First-principles data

1. cubic RbO (space group No. 216): GGA-PBEsol volume of the conventional unit cell (8 atoms) 239.1 Å³, volume per atom 29.88 Å³
2. K2TaBiO6 (space group P4/mmm): GGA-PBE volume of the conventional unit cell (10 atoms) 142.2 Å³
3. orthorhombic Ag3Sn (space group No. 25): GGA-PBEsol volume of the conventional unit cell 73.47 Å³, number of formula units Z 1
4. monoclinic Ba3Ca2Si2N6 (space group No. 15): r²SCAN volume of the conventional unit cell (52 atoms) 894.9 Å³, volume per atom 17.21 Å³
5. monoclinic PbSnMgSe3 (space group No. 11): HSE volume of the conventional unit cell 360.8 Å³, number of atoms in the cell 12, volume per atom 30.07 Å³
6. tetragonal Nb5Se2 (space group No. 139): r²SCAN+D3(BJ) volume of the conventional unit cell 260.8 Å³, number of atoms in the cell 14
7. cubic CaAgAuIn (space group No. 216): GGA-PBEsol volume of the conventional unit cell 329.9 Å³, number of formula units Z 4, volume per atom 20.62 Å³
8. Ga2GeBi (space group I-42d): SevenNet-l3i5 (machine-learned potential) volume of the conventional unit cell 432.5 Å³, number of formula units Z 4, volume per atom 27.03 Å³
9. rhombohedral In2GaAlP4 (space group No. 160): GFN1-xTB (tight binding) volume of the conventional unit cell (hexagonal axes) 573.3 Å³, number of formula units Z 3
10. rhombohedral Na6SrCaFe4(PO4)6 (space group No. 148): r²SCAN+U volume of the conventional unit cell (hexagonal axes) 1537 Å³, number of formula units Z 3, volume per atom 12.20 Å³
11. rhombohedral CdSb2PbO6 (space group No. 146): ωB97X volume of the conventional unit cell (hexagonal axes) 514.4 Å³, number of formula units Z 3
12. Ca2Cu4Al5 (space group Fmmm): r²SCAN volume of the conventional unit cell 781.9 Å³, number of atoms in the cell 44